DFT results

## tetragonal Sr2MgMoO6 (space group I4/m), Mn on the Mg site (Mn_Mg), at the chemical potential limit most favorable to the defect
r2SCAN with HSE06 band edges results
defect formation energy E^f for a mid-gap Fermi level: -2.39 eV

## BiInTe2 (space group R3m), interstitial H, in the growth that favours it most
r2SCAN+rVV10 with HSE06 band edges results
remark: The perfect crystal gains by a distortion that a defect or a carrier set off in another calculation, so it is probably unstable at 0 K, and these numbers are for the undistorted form
defect formation energy E^f for a mid-gap Fermi level: 0.88 eV

## orthorhombic Ag2Zr(SeO3)2F2 (space group Cmce), H interstitial (H_i), in equilibrium with the competing phases the host would decompose into
r2SCAN with HSE06 band edges results
defect formation energy E^f for a mid-gap Fermi level: 1.33 eV

## quartz-type BAsO4 (space group P3121), Be on B's site, in the growth that favours it most
r2SCAN with HSE06 band edges results
remark: further charges may be stable
defect formation energy E^f for a mid-gap Fermi level: 0.40 eV